Computed values

At the PBEsol+DMFT level, tetragonal Cr3VAl4 (No. 123) shows a largest lasting moment of a d shell in the paramagnet of 2.850 μB and a largest instantaneous moment of a d shell of 3.241 μB.
According to PBEsol+DMFT, tetragonal CoPt2Pd5 (No. 139) has a largest lasting moment of a d shell in the paramagnet of 1.915 μB and a largest instantaneous moment of a d shell of 2.010 μB.
At the PBEsol+DMFT level, the In_Al defect in tetragonal CoPt2Al (No. 139) (1 in 8) shows a largest lasting moment of a d shell in the paramagnet of 1.632 μB and a largest instantaneous moment of a d shell of 1.873 μB.
At the PBEsol+DMFT level, Co4GeSi (P4/mmm) shows a largest lasting moment of a d shell in the paramagnet of 0.313 μB, a largest instantaneous moment of a d shell of 1.406 μB and a mass enhancement of the quasiparticles of 1.611.
According to PBEsol+DMFT, β-V2O5 has a largest lasting moment of a d shell in the paramagnet of 0.061 μB and a largest instantaneous moment of a d shell of 1.463 μB.
According to PBEsol+DMFT, MoWO3 (R3c) has a largest lasting moment of a d shell in the paramagnet of 0.023 μB, a largest instantaneous moment of a d shell of 1.589 μB and a mass enhancement of the quasiparticles of 1.065.
According to PBEsol+DMFT, the Mn_Hg defect in tiemannite (HgSe) (1 in 16) has a largest lasting moment of a d shell in the paramagnet of 4.784 μB and a largest instantaneous moment of a d shell of 4.808 μB.
According to PBEsol+DMFT, β-Nb2C has a largest lasting moment of a d shell in the paramagnet of 0.070 μB, a largest instantaneous moment of a d shell of 1.691 μB and a mass enhancement of the quasiparticles of 1.087.
At the PBEsol+DMFT level, monoclinic VReSe3Te (No. 6) (-1% biaxial strain in the (001) plane) shows a largest lasting moment of a d shell in the paramagnet of 0.149 μB, a largest instantaneous moment of a d shell of 1.792 μB and a mass enhancement of the quasiparticles of 1.116.
At the PBEsol+DMFT level, MoRh2Al (P4/mmm) shows a largest lasting moment of a d shell in the paramagnet of 0.129 μB, a largest instantaneous moment of a d shell of 1.789 μB and a mass enhancement of the quasiparticles of 1.139.
At the PBEsol+DMFT level, the Ni_Cu defect in chalcopyrite CuAlSe2 (10% Ni) shows a largest lasting moment of a d shell in the paramagnet of 0.955 μB and a largest instantaneous moment of a d shell of 1.034 μB.
At the PBEsol+DMFT level, cubic RhCo7 (No. 225) (on the lattice of RhCu7) shows a largest lasting moment of a d shell in the paramagnet of 1.086 μB, a largest instantaneous moment of a d shell of 1.717 μB and a mass enhancement of the quasiparticles of 2.707.
According to PBEsol+DMFT, monoclinic LaCrOSe2 (No. 12) has a largest lasting moment of a d shell in the paramagnet of 3.343 μB and a largest instantaneous moment of a d shell of 3.549 μB.
According to PBEsol+DMFT, the Lu_La defect in double perovskite NaLaFeWO6 (1 in 4) has a largest lasting moment of a d shell in the paramagnet of 3.800 μB and a largest instantaneous moment of a d shell of 3.834 μB.
At the PBEsol+DMFT level, hexagonal CoCN2 (No. 194) (-1% biaxial strain in the (0001) plane) shows a largest lasting moment of a d shell in the paramagnet of 0.360 μB, a largest instantaneous moment of a d shell of 1.355 μB and a mass enhancement of the quasiparticles of 1.732.
According to PBEsol+DMFT, an orthorhombic HfW2RuO8(010) slab (No. 35) (6.9 Å film) has a largest lasting moment of a d shell in the paramagnet of 0.832 μB, a largest instantaneous moment of a d shell of 1.567 μB and a mass enhancement of the quasiparticles of 2.031.
At the PBEsol+DMFT level, the neutral v_Ba defect in trigonal Ba3Fe3Si2TaO14 (No. 150) (46-atom cell) (remark: not the ground state) shows a largest lasting moment of a d shell in the paramagnet of 4.670 μB and a largest instantaneous moment of a d shell of 4.700 μB.
At the PBEsol+DMFT level, orthorhombic Cr2NiB2 (No. 71) shows a largest lasting moment of a d shell in the paramagnet of 0.175 μB, a largest instantaneous moment of a d shell of 1.933 μB and a mass enhancement of the quasiparticles of 1.279.
According to PBEsol+DMFT, tetragonal TiNiCo2 (No. 123) (on the lattice of TiRhCo2) has a largest lasting moment of a d shell in the paramagnet of 0.478 μB, a largest instantaneous moment of a d shell of 1.619 μB and a mass enhancement of the quasiparticles of 1.813.
At the PBEsol+DMFT level, cubic Ti2PdZn (No. 216) shows a largest lasting moment of a d shell in the paramagnet of 1.221 μB and a largest instantaneous moment of a d shell of 2.002 μB.
According to PBEsol+DMFT, rhombohedral PdAlO2 (No. 166) has a largest lasting moment of a d shell in the paramagnet of 0.075 μB, a largest instantaneous moment of a d shell of 0.879 μB and a mass enhancement of the quasiparticles of 1.242.
According to PBEsol+DMFT, TiCu2Al (P63/mmc) has a largest lasting moment of a d shell in the paramagnet of 0.159 μB, a largest instantaneous moment of a d shell of 1.669 μB and a mass enhancement of the quasiparticles of 1.154.
At the PBEsol+DMFT level, tetragonal VS (No. 109) (on the lattice of NbS) shows a largest lasting moment of a d shell in the paramagnet of 1.030 μB, a largest instantaneous moment of a d shell of 2.196 μB and a mass enhancement of the quasiparticles of 2.100.
According to PBEsol+DMFT, antiperovskite Ni3InN has a largest lasting moment of a d shell in the paramagnet of 0.013 μB, a largest instantaneous moment of a d shell of 1.014 μB and a mass enhancement of the quasiparticles of 1.304.